| Crystal | Symmetry | Theory | Result |
|---|---|---|---|
| Fr2YbI4 | I4/mmm | r²SCAN+rVV10 | avg. Bader vol. (Fr) 47.5 Å3; avg. Bader vol. (Yb) 17.4 Å3; avg. Bader vol. (I) 55.1 Å3 |
| Pd5In2Bi | I4/mmm, No. 139 | r²SCAN | avg. Bader vol. (Pd) 17.7 Å3; avg. Bader vol. (In) 15.8 Å3; avg. Bader vol. (Bi) 20.3 Å3 |
| Fe4Ni2GeSi | P-4m2, No. 115 | r²SCAN | avg. Bader vol. (Fe) 10.7 Å3; avg. Bader vol. (Ni) 11.3 Å3; avg. Bader vol. (Ge) 13.7 Å3; avg. Bader vol. (Si) 12.4 Å3 |
| ZrMoFe | Amm2, No. 38 | r²SCAN | avg. Bader vol. (Zr) 14.9 Å3; avg. Bader vol. (Mo) 19.4 Å3; avg. Bader vol. (Fe) 15.6 Å3 |
| Ba2MgIn2P4 | C2/m | r²SCAN+rVV10 | avg. Bader vol. (Ba) 27.1 Å3; avg. Bader vol. (Mg) 6.9 Å3; avg. Bader vol. (In) 19.8 Å3; avg. Bader vol. (P) 32.4 Å3 |
| Cs4PbO4 | P21/c, No. 14 | r²SCAN+rVV10 | avg. Bader vol. (Cs) 34.9 Å3; avg. Bader vol. (Pb) 18.8 Å3; avg. Bader vol. (O) 18.6 Å3 |
| Rh2TaAl | I4/mmm, No. 139 | r²SCAN | avg. Bader vol. (Rh) 19.4 Å3; avg. Bader vol. (Ta) 13.1 Å3; avg. Bader vol. (Al) 7.0 Å3 |
| Hf4AlSi4 | C2/m, No. 12 | r²SCAN | avg. Bader vol. (Hf) 14.7 Å3; avg. Bader vol. (Al) 9.6 Å3; avg. Bader vol. (Si) 20.6 Å3 |